tetragonal Rh₂Ni₃ in I4/mmm, no. 139 by r2SCAN+SOC => magnetic moment 0.8 μB per atom
triclinic EuB₂O₄Cl in P1̄, no. 2 by r²SCAN => magnetic moment 0.8 μB per atom
Pt2PbSb in Pmmn by PBEsol => magnetic moment 0.0 μB per atom
orthorhombic InB₃₁N₃₂ in Imm2, no. 44 by HSE06+D3 => magnetic moment 0.0 μB per atom
hexagonal CoNi₆Cu₂ in P6̄m2, no. 187 by r²SCAN => magnetic moment 0.6 μB per atom
cubic CsFeO₂ by r2SCAN+U => magnetic moment 0.0 μB per atom
tetragonal La₂MnZnN in P4/mmm, no. 123 by PBEsol => magnetic moment 0.0 μB per atom
trigonal CrRh₃Ga₂ in P3̄m1, no. 164 by r²SCAN => magnetic moment 0.0 μB per atom
rhombohedral NiGeO₃ in R3̄, no. 148 by r²SCAN => magnetic moment 0.0 μB per atom
trigonal MnFeHfN₃ in P3m1, no. 156 by r²SCAN => magnetic moment 0.0 μB per atom
tetragonal Fe₆InSb in P4/mmm, no. 123, (001)-plane biaxial strain: +3.6%, cell clamped out of plane by HSE12 => magnetic moment 2.3 μB per atom
cubic Eu₃PbN in Pm3̄m, no. 221 by r2SCAN+rVV10 => magnetic moment 4.0 μB per atom
trigonal TlPbMn₂Cl₈ in P3̄, no. 147 by r2SCAN+U+rVV10 => magnetic moment 0.8 μB per atom
tetragonal PrAgO in P4/nmm, no. 129 by PBEsol => magnetic moment 0.7 μB per atom
rhombohedral Li₂NiCr₃O₈ in R3̄m, no. 166 by r2SCAN+U => magnetic moment 0.6 μB per atom
rhombohedral HfNb₂MoO₆ in R3, no. 146 by MS-PBEl => magnetic moment 0.0 μB per atom